Calculated properties

At the DFT-r2SCAN level, monoclinic Pt2 Sr2 Zn3 in C2/m shows a second-order elastic constant C11 of 96.4 GPa, a second-order elastic constant C12 of 39.1 GPa, a second-order elastic constant C13 of 38.2 GPa, a second-order elastic constant C22 of 127 GPa, a second-order elastic constant C23 of 76.8 GPa and a second-order elastic constant C33 of 98.3 GPa.

According to MACE-MPA-0 (machine-learned potential), In4CuO7 in C2/m has a compression modulus of 103 GPa.

At the DFT-r2SCAN level, monoclinic Ag1 Ga1 Mg4 in C2/m shows a bare Drude plasma energy of 7.42 eV, a minimum principal-axis bare plasma energy ħω_p,min of 7.18 eV, a lowest plasmon energy of 11.24 eV, a plasmonic quality factor −ε1/ε2 at 633 nm of 1.6, an absorptance averaged over the solar spectrum in the opaque limit of 17 % and a visible transmittance T_vis at a film thickness of 10 nm of 18 %.

At the DFT-r2SCAN level, tetragonal Hf1 Mg3 Pd12 in P4/mmm shows an Im ε_inter at ħω = 0.5 eV of 94, an Im ε_inter at ħω = 0.75 eV of 46, an Im ε_inter at ħω = 1 eV of 22, an Im ε_inter at ħω = 1.25 eV of 16, an Im ε_inter at ħω = 1.5 eV of 16 and an Im ε_inter at ħω = 2 eV of 24.

At the BEEF-vdW level, a neutral vanadium antisite on the silicon site (next to 5 Si, 2 Ti and 3 V) in orthorhombic Si6 Ti2 V1 in C222 (36-atom supercell) shows an electronic density of states near the Fermi level (within about 0.4 eV) of 0.444 states/eV per atom.

According to r2SCAN+rVV10, orthorhombic Ca1 Pb3 S4 in Cmmm has an energy separation between the two highest valence bands of 1.72 eV.

At the HSE06 + spin-orbit coupling level, p-type conduction in tetragonal N4 W1 Zn3 in I-42m shows a S at carrier concentration 1e+18 cm⁻³ and T = 300 K of 681 uV/K, a S at carrier concentration 1e+19 cm⁻³ and T = 300 K of 483 uV/K, a S at carrier concentration 1e+20 cm⁻³ and T = 300 K of 287 uV/K and a S at carrier concentration 1e+21 cm⁻³ and T = 300 K of 109 uV/K.

At the DFT-r2SCAN level, orthorhombic B1 O6 Pd1 Ta1 in Pna21 shows a cell volume per atom of 10.1 Å3/atom.

According to the study of a defect (r2SCAN, against HSE06's band edges), nitrogen in an interstitial position in monoclinic Ca6 O1 Si2 in P21/c has a defect formation energy E_f (EF at midgap, most favorable chemical potentials) of -0.99 eV and a ΔEf of the interstitial (EF at mid-gap, μ of the pure element) of -3.68 eV.

At the DFT-HSE06 level, interstitial F at the ScSi(010)/Si(001) interface (impurity sheet density 1.69×10¹⁴ cm⁻²) (remark: an idealized interface; the same calculation in r2SCAN failed its lab check) shows an energy of an interstitial in Si away from the interface, relative to the main interface site of 2.17 eV, an E(interstitial at interface) − E(main interface site) of 0.00 eV and an energy of an interstitial in ScSi away from the interface, relative to the main interface site of -0.07 eV.

At the DFT-r2SCAN level, orthorhombic N4 Na2 Re1 Y1 in I212121 shows a calculated Eg^dir of 1.91 eV and a calculated SOC-corrected band gap of 1.89 eV.

At the DFT-HSE06 level, tetragonal Cu2 Ge1 Hf2 Sb2 Si1 in P-4m2 (remark: without LO-TO splitting) shows a highest phonon wavenumber at q = 0 (without LO–TO splitting) of 300 1/cm.

According to r2SCAN+rVV10, P4/nmm BiOCl(001) on I41/a SrWO4(001) has a work per unit area to separate the interface into two free surfaces of 0.531 J/m2, a shortest interatomic distance across the interface of 2.98 Å and an interface dipole (ID) of 0.101 eV.

According to WC, orthorhombic Ga2 In1 Sb3 in Pmm2 (remark: doubtful: it includes the strain energy of another functional's geometry) has a formation enthalpy of -0.10 eV per atom.

According to r2SCAN+rVV10, triclinic C14H18O10S2 in P-1 has a second-order elastic constant C45 of -0.7 GPa, a second-order elastic constant C46 of -3.0 GPa and a second-order elastic constant C56 of -1.3 GPa.

At the DFT (LDA) level, In3GaSb4 in Pmm2 (remark: doubtful: it includes the strain energy of another functional's geometry) shows a formation enthalpy of -0.07 eV per atom.

At the DFT-HSE06 level, the S 2p3/2 level in orthorhombic Cs1 Fe2 S3 in Cmcm shows a core-electron binding energy (CEBE) measured from the VB top of 160.12 eV.

At the DFT-r2SCAN level, tetragonal Ge1 Mg2 Rh4 Zr1 in P4/mmm shows a Zr 4d projected DOS at the Fermi level (states/eV per Zr atom) of 0.26, a Rh 4d projected DOS at the Fermi level (states/eV per Rh atom) of 0.26, a Ge 4s projected DOS at the Fermi level (states/eV per Ge atom) of 0.043 and a Ge 4p projected DOS at the Fermi level (states/eV per Ge atom) of 0.23.

According to r2SCAN+rVV10, tetragonal Ba2 F1 H1 I2 in P-4m2 (T = 600 K) has an upper cut-off frequency enclosing 50% of the integrated spectral thermal conductivity κ(ω) of 48 1/cm and an upper cut-off frequency enclosing 90% of the integrated spectral thermal conductivity κ(ω) of 84 1/cm.

According to DFT-r2SCAN, tetragonal As1 Ti3 in I-4 has a cell volume per atom of 16.4 Å3/atom.

According to DFT-r2SCAN, tetragonal aluminium monoxycarbide in P-4m2 (T = 600 K) has an upper cut-off frequency enclosing 50% of the integrated spectral thermal conductivity κ(ω) of 191 1/cm and an upper cut-off frequency enclosing 90% of the integrated spectral thermal conductivity κ(ω) of 359 1/cm.

At the r2SCAN with HSE06's shift level, Sn0.52Si0.26Zn0.22O1.78 glass (remark: a learned potential made the glass) shows a n at 633 nm of 1.876.

At the MACE-MPA-0 (machine-learned potential) level, monoclinic Au2 Ge1 Se3 in Cc shows a softest optical mode frequency at q = 0 (negative if unstable) of 20.77 1/cm.

According to r2SCAN+rVV10, trigonal Ce1 Ga2 Gd1 I2 in P3m1 has a formation enthalpy of -1.20 eV per atom.

According to DFT-r2SCAN, monoclinic Ba1 Cu1 O6 Te2 in C2/c has a second-order elastic constant C46 of -7.3 GPa.

At the DFT-r2SCAN level, the complex formed by a gallium antisite on the arsenic site and gallium-site zinc in zinc-blende gallium monoarsenide in F-43m shows a complex binding energy ((Ga_As–Zn_Ga)^{0} formed from Ga_As^{+1} + Zn_Ga^{-1}, isolated defects minus complex) of 0.63 eV, a complex binding energy ((Ga_As–Zn_Ga)^{-1} formed from Ga_As^{0} + Zn_Ga^{-1}, isolated defects minus complex) of 0.45 eV and a complex binding energy ((Ga_As–Zn_Ga)^{-2} formed from Ga_As^{-1} + Zn_Ga^{-1}, isolated defects minus complex) of -0.25 eV.

At the DFT-r2SCAN level, monoclinic Ag1 Ga2 In1 in C2/m shows a Ga 4s orbital occupancy per atom of 1.3, a DOS-weighted average of E − EF over occupied Ga 4s states of -5.79 eV, a Ga 4p orbital occupancy per atom of 2.0 and a DOS-weighted average of E − EF over occupied Ga 4p states of -3.58 eV.

At the DFT-r2SCAN level, monoclinic Ca3 Hf4 O12 Sr1 in Pm shows a K/G of 1.70, a speed of sound (longitudinal) of 6.49 km/s, a shear wave velocity of 3.72 km/s, an average speed of sound of 4.14 km/s, a θ_Debye of 524 K and an amorphous limit of the lattice thermal conductivity of 1.4 W/(m·K).

According to DFT-r2SCAN, orthorhombic diiron arsenide in Amm2 has a modulus of elasticity in shear of 51 GPa and a modulus of elasticity of 133 GPa.

According to r2SCAN+U, monoclinic Li1 Na3 O6 Pu2 in C2/m has a mean Bader atomic volume of sodium of 8.4 Å³, a mean Bader atomic volume of lithium of 3.7 Å³, a mean Bader atomic volume of plutonium of 16.1 Å³ and a mean Bader atomic volume of oxygen of 16.8 Å³.

At the r2SCAN-L level, D03 Mn3Ga ((111) plane strained biaxially by +3%, remaining dimensions unchanged) shows a net spin moment of 0.00 Bohr magnetons per atom. Measurements on Mn3Ga (cubic D0_3, Fm-3m) find a saturation moment per atom of 0.133 μB (film, 300 K, on V-buffered MgO, possible atomic disorder).

At the DFT-HSE06 level, the complex formed by oxygen-site fluorine and a beryllium vacancy in wurtzite beryllium monoxide shows a magnetic moment (q = 0) of 1 μ_B, a magnetic moment (q = -1) of 0 μ_B and a magnetic moment (q = -3) of 0 μ_B.